BaB2Se4 (I422) by GGA-PBE -> mean atomic volume 25 Å³/atom